DFT results

## Sr6CdZr(BO3)6 in R-3, temperature: 300
Boltzmann equation in the hybrid HSE06 results
mean phonon thermal conductivity at 300 K from Boltzmann transport with the HSE06 hybrid functional: 1.05 W/m·K
smallest principal value of the HSE06 BTE lattice thermal conductivity tensor at 300 K: 0.98 W/m·K
κ_L anisotropy (max/min) at 300 K from the HSE06 phonon BTE: 1.21
mean ratio of phonon linewidth to phonon frequency at 300 K from the Boltzmann equation with HSE06 force constants: 6.05 %
proportion of lattice thermal conductivity due to interband phonon tunnelling at 300 K (Boltzmann transport, HSE06): 48.13 %